Simulation summary

## tetragonal V-Rh-Ir-Ga compound VRhIrGa in I-4m2, No. 119
r2SCAN results
ε_2 at 3 eV excluding the intraband (Drude) term: 27
ε_2 at 5 eV excluding the intraband (Drude) term: 9.4